Computed values

formula; space group; case; lab value; method; result
Nb3LaO9; C2; -; Nb3LaO9 (perovskite): band gap 3.22 eV; HSE06; calculated band gap with spin-orbit coupling 3.53 eV
PdIrNb2Si2; Pmc2_1; Zn-for-Si substitution (ZnSi) (site 1 of 2), 1 of 8 replaced; -; HSE06; density of states within about 0.4 eV of the Fermi level 0.307 states/eV per atom
K5In3F14; P4/mnc; -; -; r2SCAN; mean electron effective mass 0.65 m_e
ZnIr5Mo4; P4/mmm; -; -; r2SCAN; states at Fermi level with spin-orbit coupling 0.48 per eV per atom
MnAc2BaS5; I4/mcm; -; -; r2SCAN+SOC; "magnetic anisotropy constant 0.17 MJ/m³; magnetic anisotropy energy 0.24 meV per magnetic atom"
Ca2SeH2; P-3m1; -; -; WC; hole mass (harmonic mean over directions) 0.456 m_e
In2ZnPt2PdHf3; Amm2; -; -; r2SCAN; mean interband ε2 from 800 to 2500 nm 21
Np3RbCs2O12; R-3m; -; -; r2SCAN shifted to the HSE06 gap+SOC; "refractive index at 589 nm (across c) 2.27; refractive index at 589 nm (along c) 2.00"